Calculated properties

Compound & Space group & Functional & Result \\
\hline
Hf2ScN & P63/mmc & DFT (PBEsol) & cell volume V (8 atoms) 137.8 Å³; volume per atom 17.22 Å³ \\
GaLa$_{2}$Si$_{3}$ & C2 & hybrid DFT (HSE06) & cell volume V (12 atoms) 263.2 Å³ \\
As$_{4}$La$_{3}$Y & Cmmm & DFT (r2SCAN) & cell volume V (Z = 2) 456.3 Å³ \\
TaTiW$_{2}$ & P4/mmm & DFT (r2SCAN) & cell volume V 65.49 Å³; number of formula units Z 1 \\